Simulation summary

compound; space group; method; remark; Pugh's ratio B/G; P-wave velocity V_P [km s⁻¹]; shear wave velocity [km s⁻¹]; Debye-averaged speed of sound [km s⁻¹]; Debye temperature [K]; minimum phonon thermal conductivity [W/m-K]
Pt₃Ru₃V₂; Pmmm, #47; r2SCAN; metallic, and in good metals electrons carry most of the heat; 1.62; 6.04; 3.51; 3.90; 482; 1.3
AlAg₂AsS₄; P1, #1; r2SCAN; -; 2.50; 3.19; 1.63; 1.82; 192; 0.45